First-principles data

DFT-r2SCAN predicts that SrCaO2 (I41/amd) (at 300 K) has a third-order anharmonic force in classically sampled thermal configurations as a percent of the harmonic force of 14, a percentage of the inverse lifetime of heat-carrying phonons due to four-phonon collisions of 9 and a coherence contribution to lattice thermal conductivity in percent of 5. DFT-r2SCAN predicts that Ti4NbNi4P4 (I4/m) has a resistivity × MFP, worst axis of 17.3 ×10⁻¹⁶ Ω m².